When LaScHfO5 (Fddd) is calculated with r²SCAN, the net moment is 0.00 μB/formula unit.
We ran r2SCAN+rVV10 on monoclinic C10H14N2NiO6 (P21) and found that its net moment is 0.00 μB/formula unit.
We ran r2SCAN+rVV10 on Sr2Mg2Sb2Te (R-3m) and found that its net moment is 0.00 μB/formula unit.
We ran r2SCAN+U on monoclinic Mo2Si2O7 (P21/c) and found that its net moment is 0.00 μB/formula unit.
When tetragonal Pt2Co3NiCu2Ru8 (I4mm) is calculated with r²SCAN (remark: doubtful: the cell isn't fully relaxed; another spin order may be lower), the net moment is 10.44 μB/formula unit.
When V5PS3 (Cm) is calculated with r²SCAN (remark: the magnetic order is undecided), the net moment is 0.00 μB/formula unit.
When rhombohedral ZnAs2Cl2 (R-3m) is calculated with HSE06+D3, the net moment is 0.00 μB/formula unit.
We ran r²SCAN on LuOsB2 (Pnma) and found that its net moment is 0.00 μB/formula unit.
We ran HSE06 on CsCdScSeS2 (Cmc21) and found that its net moment is 0.00 μB/formula unit.
We ran r²SCAN on orthorhombic BiHf23O48 (F222) and found that its net moment is 0.00 μB/formula unit.
We ran r²SCAN on rhombohedral TiV4Al2C3 (R-3m) and found that its net moment is 0.00 μB/formula unit.
We ran r2SCAN+rVV10 on rhombohedral Rb2LiInI6 (R-3) and found that its net moment is 0.00 μB/formula unit.
We ran r²SCAN on NaZr2N3 (Immm) and found that its net moment is 0.00 μB/formula unit.
When Cu2MgO4 (Imma) is calculated with r²SCAN, the net moment is 0.00 μB/formula unit.
When rhombohedral Sb2FeGaO6 (R3) is calculated with PBE (remark: another spin order may be lower), the net moment is 5.0 μB/formula unit.
We ran r²SCAN on Ti3Ge (P42/n) and found that its net moment is 0.00 μB/formula unit.
We ran r2SCAN+rVV10 on rhombohedral Rb3Ce3YS8 (R-3m) and found that its net moment is 2.00 μB/formula unit.
When rhombohedral PuMo6S8 (R-3) is calculated with r²SCAN, the net moment is 0.00 μB/formula unit.
When tetragonal Li2PdAg (I4/mmm) is calculated with PBE, the net moment is 0.00 μB/formula unit.
We ran r²SCAN on tetragonal CoCu (I41/amd) (remark: another spin order may be lower) and found that its net moment is 1.90 μB/formula unit.
When rhombohedral RhCo (R-3m) is calculated with PBEsol (remark: another spin order may be lower), the net moment is 2.16 μB/formula unit.
When ScV3CoO8 (Cc) is calculated with PBE+U (remark: another spin order may be lower), the net moment is 1.00 μB/formula unit.
We ran r²SCAN on orthorhombic Sr3In11 (Immm) and found that its net moment is 0.00 μB/formula unit.
When tetragonal K2ZnGeSe4 (I-4) is calculated with r2SCAN+rVV10, the net moment is 0.00 μB/formula unit.